Calculations on Na5CaH7 (space group Cmcm) with r2SCAN yield an E(VB) − E(VB−1) of 0.00 eV.
With r2SCAN+rVV10, we obtain for C$_{14}$H$_{4}$Cl$_{2}$N$_{2}$O$_{6}$ (space group #14) an E(VB) − E(VB−1) of 0.00 eV.
Calculations on I-Cu2WS4 (space group I-42m) with r2SCAN+rVV10 yield an E(VB) − E(VB−1) of 0.01 eV.
Calculations on ordered MgTe$_{0.5}$Se$_{0.5}$ (space group #166) with r2SCAN yield an E(VB) − E(VB−1) of 0.00 eV.
Calculations on C$_{8}$H$_{6}$O$_{2}$N$_{2}$S$_{4}$ (space group #2) with r2SCAN+rVV10 yield an E(VB) − E(VB−1) of 0.41 eV.
Calculations on RbYSiO$_{4}$ (space group #11) with r2SCAN yield an E(VB) − E(VB−1) of 0.12 eV.
With r2SCAN, we obtain for BaSr(O2)2 (space group C2/m) an E(VB) − E(VB−1) of 0.03 eV.
Calculations on the sodium barium aluminum hydride NaBa$_{2}$Al$_{2}$H$_{11}$ (space group #139) with r2SCAN yield an E(VB) − E(VB−1) of 0.82 eV.